Simulation summary

AMSET without the carriers' screening of phonons (r2SCAN's bands fitted to HSE06's, without spin-orbit coupling) predicts that rhombohedral Mo₂O₉Ra₃ [#167] (temperature: 900, bands: hse06, carriers: electrons, doping: 19) has a μn at 900 K from AMSET of 0.0 cm2/V·s, an electron mobility μe at 900 K along the second-highest-mobility axis (AMSET) of 0.0 cm2/V·s, a relative contribution of polar optical phonons to electron scattering in the pure crystal at 900 K of 99 %, a Fröhlich scattering rate for electrons in the pristine material at 900 K of 1665.7 per ps, an electron mobility at n = 10¹⁹ cm⁻³ and 900 K (AMSET) of 0.0 cm2/V·s and an AMSET n-type conductivity at 900 K for n = 10¹⁹ cm⁻³ of 0.00 S/cm.
AMSET without the carriers' screening of phonons (r2SCAN's bands fitted to HSE06's, with spin-orbit coupling) gives tetragonal LaRbS₄ [#125] a μn at 900 K from AMSET of 4 cm2/V·s, a peak n-type thermoelectric power factor S²σ at 900 K from AMSET of 17.7 μW/(cm K²), a Seebeck coefficient calculated with AMSET at 900 K and an electron concentration of 10¹⁹ cm⁻³ of -567 uV/K, a maximum figure of merit zT under electron doping at 900 K using an assumed lattice thermal conductivity of 0.99, an electron mobility μe at 900 K along the second-highest-mobility axis (AMSET) of 6 cm2/V·s and a Fröhlich scattering rate for electrons in the pristine material at 900 K of 567.8 per ps.